First-principles data

According to r2SCAN with HSE06 band edges, Li on Sr's site in BaSr3F8 (Pm-3m) (in the growth that favours it most) has a defect formation energy of the +1 charge state for EF at the valence band edge of 1.64 eV, a defect formation energy of the 0 charge state for EF at the valence band edge of 2.81 eV and a defect formation energy of the -1 charge state for EF at the valence band edge of 4.19 eV.
At the r2SCAN with HSE06 band edges level, the Ga_{Mg} defect in MgGa2SiAs4 (I-42m) (Δμ at the growth limit of lowest defect ΔHf) shows a defect formation energy of the +1 charge state for EF at the valence band edge of -0.66 eV and a defect formation energy of the 0 charge state for EF at the valence band edge of 0.88 eV.
According to r2SCAN+rVV10 with HSE06 band edges, the Vac_{Ac} defect in Cs2Ac2ZrSe6 (C2/m) (Δμ at the growth limit of lowest defect ΔHf) (remark: further charges may be stable) has a defect formation energy of the -3 charge state for EF at the valence band edge of 6.33 eV.
At the r2SCAN with HSE06 band edges level, the F_{O} defect in Na2MgSi5O12 (P2/c) (at (0.19, 0.49, 0.9), Wyckoff 4g, synthesis conditions most conducive to this defect) shows a defect formation energy of the +1 charge state for EF at the valence band edge of -2.94 eV and a defect formation energy of the -1 charge state for EF at the valence band edge of 8.59 eV.
According to r2SCAN with HSE06 band edges, the Sn_{Cu} defect in Cu2BeSnSe4 (I-4) (2c site at fractional coordinates (0, 0.5, 0.25), growth optimized for forming this defect) (remark: further charges may be stable) has a defect formation energy of the +3 charge state for EF at the valence band edge of 0.88 eV, a defect formation energy of the +2 charge state for EF at the valence band edge of 1.05 eV, a defect formation energy of the +1 charge state for EF at the valence band edge of 1.42 eV and a defect formation energy of the 0 charge state for EF at the valence band edge of 2.61 eV.
According to r2SCAN with HSE06 band edges, the Ag_{i} defect in chalcopyrite silver gallium disulfide (I-42d) (Δμ at the growth limit of lowest defect ΔHf) has a defect formation energy of the +1 charge state for EF at the valence band edge of 0.10 eV, a defect formation energy of the 0 charge state for EF at the valence band edge of 2.32 eV and a defect formation energy of the -1 charge state for EF at the valence band edge of 4.67 eV.
According to r2SCAN with HSE06 band edges, the P_{i} defect in anatase titanium(IV) oxide (I41/amd) (Δμ at the growth limit of lowest defect ΔHf) (remark: further charges may be stable) has a defect formation energy of the +5 charge state for EF at the valence band edge of -14.71 eV and a defect formation energy of the +4 charge state for EF at the valence band edge of -11.19 eV.
At the r2SCAN+rVV10 with HSE06 band edges level, Zn vacancy in MgCd2ZnTe4 (I-4) (in the growth that favours it most) (remark: further charges may be stable) shows a defect formation energy of the +4 charge state for EF at the valence band edge of 2.54 eV, a defect formation energy of the +3 charge state for EF at the valence band edge of 1.98 eV, a defect formation energy of the +2 charge state for EF at the valence band edge of 1.78 eV, a defect formation energy of the 0 charge state for EF at the valence band edge of 1.98 eV, a defect formation energy of the -1 charge state for EF at the valence band edge of 2.29 eV and a defect formation energy of the -2 charge state for EF at the valence band edge of 3.22 eV.